r2SCAN predicts that monoclinic NaAg5F6 (C2/m, No. 12) (remark: has imaginary modes) has a wavenumber of the most imaginary phonon mode of -40 cm-1, a high-frequency edge of the phonon DOS of 349 cm-1 and a highest zone-centre LO frequency of 349 cm-1. r2SCAN predicts that orthorhombic TaSbO4 (Pnna, No. 52) (remark: has imaginary modes) has a wavenumber of the most imaginary phonon mode of -36 cm-1 and a high-frequency edge of the phonon DOS of 939 cm-1. r2SCAN+U predicts that orthorhombic CaMn2O4 (Cmcm, No. 63) (remark: has imaginary modes) has a wavenumber of the most imaginary phonon mode of -352 cm-1. r2SCAN predicts that CuP3O8 (C2/m) (remark: has imaginary modes) has a wavenumber of the most imaginary phonon mode of -99 cm-1, a high-frequency edge of the phonon DOS of 1333 cm-1 and a highest zone-centre LO frequency of 1333 cm-1. r2SCAN+rVV10 predicts that monoclinic BaAuVTe3 (P21/m, No. 11) (remark: has imaginary modes) has a wavenumber of the most imaginary phonon mode of -68 cm-1 and a high-frequency edge of the phonon DOS of 200 cm-1. r2SCAN predicts that orthorhombic vanadium antimonate (Pnna, No. 52) (remark: has imaginary modes) has a wavenumber of the most imaginary phonon mode of -15 cm-1 and a high-frequency edge of the phonon DOS of 951 cm-1. r2SCAN predicts that Sr2GaSbO6 (Fm-3m) (remark: has imaginary modes) has a wavenumber of the most imaginary phonon mode of -121 cm-1 and a high-frequency edge of the phonon DOS of 816 cm-1. r2SCAN gives hexagonal Mg6CrN5 (P63/mcm, No. 193) (remark: has imaginary modes) a wavenumber of the most imaginary phonon mode of -87 cm-1, a high-frequency edge of the phonon DOS of 936 cm-1 and a highest zone-centre LO frequency of 936 cm-1.